Simulation summary

crystal, space group, theory, result, expt.
BaAuGaSe3, C2/m, "PET-MAD, harmonic, at constant volume, on a structure that the potential relaxed and DFT didn't", "constant-volume heat capacity C_V at 298 K (MLIP, harmonic approximation) 144.0 J/(mol K)", -
WC-type NbN, -, PET-OMAD-S (machine-learned potential), lowest Γ-point phonon frequency excluding acoustic modes (imaginary reported as negative) 505.5 cm⁻¹; mean coefficient of linear thermal expansion at T = 300 K 5.513 ppm/K; CTE perpendicular to c at 300 K 6.423 ppm/K; linear thermal expansion coefficient parallel to the c axis at 300 K 3.695 ppm/K; Grüneisen coefficient at a temperature of 300 K 1.658; C_p at 300 K 37.90 J/(mol K), "NbN (cubic, Fm-3m): linear thermal expansion coefficient = 10.1 10⁻⁶/K (293 to 1273 K); NbN (phase not stated): linear thermal expansion coefficient = 10.1 10⁻⁶/K (293 to 543 K), heat capacity = 38.99 J/(mol K) (298.15 K)"
Ca2CrP3, P-1, PBEsol+DMFT, Sommerfeld parameter γ 7.626 mJ/(mol K²), -
Ga(CO3)F, Pnma, "PET-MAD, harmonic, on a structure that the potential relaxed and DFT didn't", "ω_upper/ω_lower of the lowest phonon gap (MLIP, 1 if none) 1.43; ZPE (MLIP) 99.7 meV per atom; vibrational contribution to the entropy at T = 298 K (ML potential) 96.6 J/(mol K)", -